{"formula": "Sr4Zr4O11", "sg": "Amm2", "xc": "MACE-MPA-0 (machine-learned potential)", "unit cell volume (38 atoms) [Å³]": 576.1}